Computed values

HSE06+SOC gives conduction electrons in 4H-AlN a thermoelectric power at 900 K and a carrier density of 1e+18 cm⁻³ of -628 μV/K, a thermoelectric power at 900 K and a carrier density of 1e+19 cm⁻³ of -430 μV/K, a thermoelectric power at 900 K and a carrier density of 1e+20 cm⁻³ of -239 μV/K and a thermoelectric power at 900 K and a carrier density of 1e+21 cm⁻³ of -93 μV/K.